DFT (r2SCAN) gives Hf2Zr3Zn (P4/mmm) (remark: metallic, and in good metals electrons carry most of the heat) a κel at room temperature from the Wiedemann–Franz relation of 11 W m-1 K-1, a B/G of 2.38, a compressional wave velocity of 4.16 km s⁻¹, a transverse speed of sound of 2.16 km s⁻¹, a mean sound velocity vm of 2.42 km s⁻¹, a Debye temperature TD of 259 K and a minimum lattice contribution to the thermal conductivity of 0.61 W m-1 K-1.